Computed values

At the DFT (r2SCAN) level, BiB3O6 in Pca21 shows a calculated E_g of the non-polar reference phase of 1.66 eV. According to r2SCAN+rVV10, rhombohedral GeTe(112̄0) on a tetragonal AgInSe₂(110) substrate has a work of separation of 0.69 J/m^2, a minimum atom–atom distance between film and substrate of 2.63 Å and an interface dipole potential of -0.11 eV. According to DFT (r2SCAN), ScHf3Pt2 in Pmc21 has an average Bader volume of Sc of 11.8 Å^3, an average Bader volume of Hf of 15.4 Å^3 and an average Bader volume of Pt of 31.7 Å^3. At the DFT (r2SCAN) level, orthorhombic Sr₂ZnSi₃ in Fmmm shows a formation energy from the elements of -0.51 eV/atom.